{"formula": "Cs2SnGeBr6", "sg": "Fm-3m", "xc": "r2SCAN+rVV10 shifted to the HSE06 gap", "direct-transition absorption coefficient α(589 nm) [per μm]": 14, "ideal PCE at 0.5 μm absorber thickness (direct transitions only) [%]": 24.3}
{"formula": "KBaHgBi", "sg": "F-43m", "xc": "r2SCAN+rVV10 shifted to the HSE06 gap", "direct-transition absorption coefficient α(589 nm) [per μm]": 90, "ideal PCE at 0.5 μm absorber thickness (direct transitions only) [%]": 24.1}
{"formula": "cubic Cs2NiGeBr6", "sg": "No. 225", "xc": "r2SCAN+U+rVV10 shifted to the HSE06 gap", "direct-transition absorption coefficient α(589 nm) [per μm]": 0.00, "ideal PCE at 0.5 μm absorber thickness (direct transitions only) [%]": 13.5}
{"formula": "Cs2BaOsO6", "sg": "Fm-3m", "xc": "r2SCAN shifted to the HSE06 gap", "direct-transition absorption coefficient α(589 nm) [per μm]": 0.00, "ideal PCE at 0.5 μm absorber thickness (direct transitions only) [%]": 8.1}